First-principles data

Ba2MgMo4O10(SeO3)4 (space group P1); r2SCAN+U shifted to the HSE06 gap; computed onset above band gap 0.11 eV; onset of direct absorption at 10 per μm 4.33 eV; direct absorption at 589 nm 0.00 per μm; efficiency of an ideal solar cell 0.5 μm thick by direct absorption 10.7 %
K2CaMgSb2 (space group P-4m2); r2SCAN+rVV10 shifted to the HSE06 gap; computed onset above band gap 0.07 eV; onset of direct absorption at 10 per μm 2.69 eV; direct absorption at 589 nm 1.3 per μm; efficiency of an ideal solar cell 0.5 μm thick by direct absorption 20.3 %
LiGeN (space group P63mc); r2SCAN+rVV10 shifted to the HSE06 gap; computed onset above band gap 0.93 eV; onset of direct absorption at 10 per μm 3.16 eV; direct absorption at 589 nm 0.00 per μm; efficiency of an ideal solar cell 0.5 μm thick by direct absorption 2.1 %
Bi2MgInO6 (space group R3); r2SCAN shifted to the HSE06 gap; computed onset above band gap 0.28 eV; onset of direct absorption at 10 per μm 1.37 eV; direct absorption at 589 nm 0.026 per μm; efficiency of an ideal solar cell 0.5 μm thick by direct absorption 15.3 %
MnSc3O7 (space group P21); r2SCAN+U shifted to the HSE06 gap; computed onset above band gap 0.07 eV; onset of direct absorption at 10 per μm 1.90 eV; direct absorption at 589 nm 16 per μm; efficiency of an ideal solar cell 0.5 μm thick by direct absorption 25.9 %
Sr4AsS2Cl (space group I4/mmm); r2SCAN+rVV10 shifted to the HSE06 gap; computed onset above band gap 0.08 eV; onset of direct absorption at 10 per μm 2.80 eV; direct absorption at 589 nm 2.5 per μm; efficiency of an ideal solar cell 0.5 μm thick by direct absorption 22.7 %
K2CeBiSe4 (space group P2/m); r2SCAN+rVV10 shifted to the HSE06 gap; computed onset above band gap 1.62 eV; onset of direct absorption at 10 per μm 4.53 eV; direct absorption at 589 nm 0.00 per μm; efficiency of an ideal solar cell 0.5 μm thick by direct absorption 3.9 %
Ba2BeZrS5 (space group Cmc21); r2SCAN+rVV10 shifted to the HSE06 gap; computed onset above band gap 0.80 eV; onset of direct absorption at 10 per μm 3.21 eV; direct absorption at 589 nm 0.21 per μm; efficiency of an ideal solar cell 0.5 μm thick by direct absorption 11.8 %
HoB12H12 (space group C2/c); r2SCAN shifted to the HSE06 gap (remark: 4f levels left out); computed onset above band gap 0.19 eV; direct absorption at 589 nm 5.1 per μm; efficiency of an ideal solar cell 0.5 μm thick by direct absorption 24.5 %
InPaBr6 (space group C2/m); r2SCAN+rVV10 shifted to the HSE06 gap; computed onset above band gap 0.39 eV; onset of direct absorption at 10 per μm 3.14 eV; direct absorption at 589 nm 0.00 per μm; efficiency of an ideal solar cell 0.5 μm thick by direct absorption 6.9 %
RaMgBiH (space group P3m1); r2SCAN shifted to the HSE06 gap+SOC; computed onset above band gap 0.25 eV; onset of direct absorption at 10 per μm 2.15 eV; direct absorption at 589 nm 9.1 per μm; efficiency of an ideal solar cell 0.5 μm thick by direct absorption 23.0 %
Mg2FeMoO6 (space group P1); r2SCAN+U shifted to the HSE06 gap; computed onset above band gap 0.09 eV; onset of direct absorption at 10 per μm 1.72 eV; direct absorption at 589 nm 4.0 per μm; efficiency of an ideal solar cell 0.5 μm thick by direct absorption 25.2 %
K2MgZr2Se6 (space group C2/m); r2SCAN+rVV10 shifted to the HSE06 gap; computed onset above band gap 0.59 eV; onset of direct absorption at 10 per μm 2.57 eV; direct absorption at 589 nm 0.00 per μm; efficiency of an ideal solar cell 0.5 μm thick by direct absorption 9.8 %
K2InBiO (space group P21/m); r2SCAN+rVV10 shifted to the HSE06 gap; computed onset above band gap 0.02 eV; onset of direct absorption at 10 per μm 1.85 eV; direct absorption at 589 nm 20 per μm; efficiency of an ideal solar cell 0.5 μm thick by direct absorption 24.2 %
NaPdUS3 (space group Cmcm); r2SCAN shifted to the HSE06 gap; computed onset above band gap 0.21 eV; onset of direct absorption at 10 per μm 1.46 eV; direct absorption at 589 nm 30 per μm; efficiency of an ideal solar cell 0.5 μm thick by direct absorption 27.1 %
Rb3Hg2Cl7 (space group I4/mmm); r2SCAN+rVV10 shifted to the HSE06 gap; computed onset above band gap 1.40 eV; onset of direct absorption at 10 per μm 3.49 eV; direct absorption at 589 nm 0.00 per μm; efficiency of an ideal solar cell 0.5 μm thick by direct absorption 2.1 %